Computed values

Pa2CrSi2 (protactinium chromium silicide) (space group Pbam) by r²SCAN => E_f -0.39 eV/atom
RaMgSbH (space group P3m1) by PET-MAD-S 1.6 (machine-learned potential) => E_f -0.81 eV/atom
SrGaSn2 intermetallic (space group C2/c) by r²SCAN => E_f -0.41 eV/atom
Ag2InGaO4 (silver indium gallium oxide) (space group P-3m1) by r2SCANh => E_f -1.29 eV/atom
La8NS3Te3 (space group R-3m) by r2SCAN+rVV10 => E_f -1.87 eV/atom
BiO9Sb3 (space group P2_1/m) by r²SCAN => E_f -1.46 eV/atom
Ba2(SO4)2·H2O (space group P2_1) by r²SCAN => E_f -2.14 eV/atom
Hf2CoRh intermetallic (space group P4/mmm) by r²SCAN => E_f -0.65 eV/atom
Li7V5O12 (lithium vanadium oxide) (space group C2/m) by r2SCAN+U => E_f -2.47 eV/atom
Ti4Cr9 intermetallic (space group R-3m) by r²SCAN => E_f 0.16 eV/atom
AsF6In (space group R-3) by PBEsol => E_f -2.05 eV/atom
HfAu2 intermetallic (space group I4/mmm) by r2SCAN+rVV10, corrected for spin-orbit coupling => E_f -0.64 eV/atom